First-principles data

Task: estimate the r2SCAN result for intermetallic Tm₃Pt₄ [R3̄, no. 148].
Answer: absorption of a small sphere in water (400 to 700 nm) 17 μm²/μm³ and absorption of a small sphere in water (700 to 1350 nm) 4.6 μm²/μm³

Task: estimate the r2SCAN result for intermetallic Sr₃Mg₂Zn₉ [Immm, no. 71].
Answer: absorption of a small sphere in water (400 to 700 nm) 17 μm²/μm³ and absorption of a small sphere in water (700 to 1350 nm) 3.8 μm²/μm³

Q: What does r2SCAN give for Zr₅GeBi₂ [Pbam, no. 55]?
A: The absorption of a small sphere in water (400 to 700 nm) is 15 μm²/μm³ and the absorption of a small sphere in water (700 to 1350 nm) is 5.2 μm²/μm³.

Q: What does r2SCAN give for SrRh₂GeAs [I4mm, no. 107]?
A: The absorption of a small sphere in water (400 to 700 nm) is 19 μm²/μm³ and the absorption of a small sphere in water (700 to 1350 nm) is 5.9 μm²/μm³.